DFT results

Formula; Symmetry; Case; Method; Remark; Result
MgMoO₄; P2/c; -; r²SCAN; -; "first-order pressure coefficient of the electronic gap -12.7 meV/GPa; computed bandgap volume deformation potential α_V 1.60 eV; computed derivative of the smallest direct gap with respect to ln V -1.09 eV; modulus of hydrostatic compression 126 GPa"
Y₃ScSe₆; R3̄; -; r²SCAN+rVV10; -; "energy above the convex hull 42 meV atom⁻¹; crystal binding energy relative to isolated atoms 5.44 eV atom⁻¹; mass density 4.72 g/cm³"
MnGe2SeTe2; P3m1; -; r²SCAN+rVV10; "not the ground state; without LO-TO splitting"; top zone-centre optical mode 180 cm⁻¹
Zr4AuZn3; Pmm2; -; r²SCAN; -; computed band-gap energy 0.00 eV
ScGe₂(010) [Cmcm] on BeO(101̄0) [P6₃mc]; -; -; r²SCAN+rVV10 with HSE06 band edges; this method failed a lab check: a barrier's change between two metals on one substrate; "Schottky barrier height for electrons 3.97 eV; Schottky barrier height for holes 5.63 eV"
crystalline MoAlC₂/a-HfSiO₄ stack, interfacial oxygen 4.5 nm⁻²; -; -; r²SCAN with HSE06 band edges; "a learned potential made the glass; doubtful"; Schottky barrier height for holes 4.532 eV
Mg₂Zr; I4/mmm; -; r²SCAN; -; "principal component of the electric field gradient at the magnesium site -0.10 ×10²¹ V/m²; asymmetry parameter of the electric field gradient at Mg 0.22; unsigned quadrupole coupling constant (QCC) of Mg 0.469 MHz; Mg NQR frequency ν_NQR (highest line) 0.139 MHz; principal component of the electric field gradient at the zirconium site 2.91 ×10²¹ V/m²; asymmetry parameter of the electric field gradient at Zr 0.52"
ScNbO₄(010) [P2/c] on top of C(100) [Fd3̄m]; -; -; r²SCAN+rVV10 with HSE06 band edges; -; "ΔE_v (ScNbO₄ relative to C) -3.30 eV; ΔE_c (ScNbO₄ relative to C) -3.46 eV"
Ca2LaRh; Cmcm; (001) surface, ending in Ca over LaRh; r²SCAN; -; direction-averaged surface stress (tensile positive) 0.7 N/m
ZrAl2Si; I4/mmm; -; r²SCAN; -; "elastic tensor component C11 211 GPa; elastic tensor component C12 119 GPa; elastic tensor component C13 50.0 GPa; elastic tensor component C33 209 GPa; elastic tensor component C44 69.9 GPa; elastic tensor component C66 139 GPa"
Mg₂Zr₅O₁₂; P1; -; HSE; -; computed band-gap energy 5.62 eV
Sr7H12Cl2; P-6; -; r²SCAN; -; "first-order pressure coefficient of the electronic gap 38.4 meV/GPa; computed bandgap volume deformation potential α_V -1.56 eV; computed derivative of the smallest direct gap with respect to ln V -0.93 eV; modulus of hydrostatic compression 40.6 GPa"
CaLaAu₂Sb₂; P6₃/mmc; -; r²SCAN+rVV10; -; B_0 67 GPa
TiWAs₂; Imm2; -; r²SCAN; -; "elastic tensor component C11 297 GPa; elastic tensor component C12 148 GPa; elastic tensor component C13 114 GPa; elastic tensor component C22 282 GPa; elastic tensor component C23 107 GPa; elastic tensor component C33 237 GPa"
YNiPdGe₂; I4̄m2; -; r²SCAN; -; interband ε_2 averaged over 800–2500 nm 25
Fe₅Ir₃; Cmmm; -; r²SCAN; -; "maximum local magnetic moment 3.28 μ_B; magnetization 2.04 T; spin polarization ratio at the Fermi energy (absolute value) 37 %; energy change from FM to the most stable non-FM ordering 115 meV per magnetic atom"
Li₃Pb₂US₆; C2/m; -; r²SCAN; -; "number of 6s electrons per lead atom in filled states 1.9; Pb 6s-band center vs. VBM (occupied states) -6.57 eV; number of 6p electrons per lead atom in filled states 1.5; number of 6d electrons per uranium atom in filled states 2.7; number of 5f electrons per uranium atom in filled states 2.8; U 5f-band center vs. VBM (occupied states) -0.93 eV"
ordered Hf₀.₅Zr₁.₅Au; P4mm; (110) slab, 9.2 Å slab; GGA-PBEsol; -; D(E) averaged from about 0.2 eV below to about 0.2 eV above E_F 1.393 states/eV per atom
ordered TiGe₀.₁₂₅Si₀.₈₇₅; P1̄; -; r²SCAN; metallic, and in good metals electrons carry most of the heat; "B/G ratio 1.50; longitudinal elastic wave velocity (v_l) 7.96 km s⁻¹; transverse elastic wave velocity v_t 4.73 km s⁻¹; Debye-averaged speed of sound 5.24 km s⁻¹; Θ_D 634 K; minimum lattice thermal conductivity κ_min 1.6 W/m-K"
Hf2PdPtSn2; Pm; -; r²SCAN; -; "average QTAIM charge of Hf 1.76 e; average QTAIM charge of Pd -1.54 e; average QTAIM charge of Pt -1.99 e; average QTAIM charge of Sn 0.00 e"
BaPdZn₂; R3̄m; +1.2% isotropic strain within the (0001) plane; r²SCAN; without LO-TO splitting; top zone-centre optical mode 164 cm⁻¹
Te₂Se; R3m; -1.2% isotropic strain within the (0001) plane; evGW@r²SCAN; -; computed lowest direct band-gap energy E_dir 1.019 eV
Ba₄CaLa₃Te₈; R3̄m; -; r²SCAN+rVV10; -; density of states at the Fermi level 0.42 per eV per atom
tetragonal BaNi₂As₂; I4/mmm; -; r²SCAN; -; "G-modulus 28.8 GPa; modulus of elasticity 76.0 GPa; Poisson's ratio σ 0.32; mass density 6.70 g/cm³; modulus of hydrostatic compression 70.3 GPa; universal elastic anisotropy (A_U) 1.2"